Formula, Symmetry, Method, Result, expt.
FeMnZr6, #38, r2SCAN meta-GGA, magnetic moment on the manganese atom 3.41 Bohr magnetons; magnetic moment on the iron atom 1.77 Bohr magnetons, -
Pd4Ni, #166, r2SCAN meta-GGA, magnetic moment on the nickel atom 1.14 Bohr magnetons, -
Cs4CeY3S8, R-3m, r2SCAN+rVV10, magnetic moment on the cerium atom 0.99 Bohr magnetons, -
ScCa, #129, r2SCAN meta-GGA, magnetic moment on the scandium atom 0.25 Bohr magnetons, -
Hf3Co2Ni, Cmmm, r2SCAN meta-GGA, magnetic moment on the nickel atom 0.35 Bohr magnetons, -
MnCuFr2S4, #70, r2SCAN+rVV10, magnetic moment on the copper atom -0.09 Bohr magnetons; magnetic moment on the manganese atom 2.10 Bohr magnetons; magnetic moment on the sulfur atom -0.04 Bohr magnetons, -
CaNiSe2O8, #148, r2SCAN+U, magnetic moment on the nickel atom 1.73 Bohr magnetons, -
IrRaF6, #148, r2SCAN meta-GGA, magnetic moment on the iridium atom 0.51 Bohr magnetons, -
Rb4PaU3Te8, R-3m, r2SCAN+rVV10, magnetic moment on the protactinium atom 1.45 Bohr magnetons; magnetic moment on the uranium atom 2.79 Bohr magnetons, -
TiRhPtSn, I-4m2, r2SCAN meta-GGA, magnetic moment on the titanium atom 0.41 Bohr magnetons; magnetic moment on the rhodium atom 0.27 Bohr magnetons; magnetic moment on the platinum atom 0.13 Bohr magnetons, -
Ni5Co2Cr, #55, r2SCAN meta-GGA, magnetic moment on the chromium atom -2.54 Bohr magnetons; magnetic moment on the cobalt atom 1.88 Bohr magnetons, -
CrAgSe2, #160, r2SCAN meta-GGA, magnetic moment on the chromium atom 2.97 Bohr magnetons, "ordered moment = 2.7 μB (for Cr, neutron diffraction)"
RhCu3Rb2F12, #166, r2SCAN meta-GGA, magnetic moment on the rhodium atom 0.32 Bohr magnetons, -
PuNaK2F8, #139, r2SCAN meta-GGA, magnetic moment on the plutonium atom 2.76 Bohr magnetons, -
NaCuMnSe2S, Cmcm, r2SCAN meta-GGA, magnetic moment on the copper atom -0.14 Bohr magnetons; magnetic moment on the manganese atom 3.67 Bohr magnetons; magnetic moment on the selenium atom -0.13 Bohr magnetons; magnetic moment on the sulfur atom -0.13 Bohr magnetons, -
AlRh2Ti6, #12, r2SCAN meta-GGA, magnetic moment on the rhodium atom -0.07 Bohr magnetons, -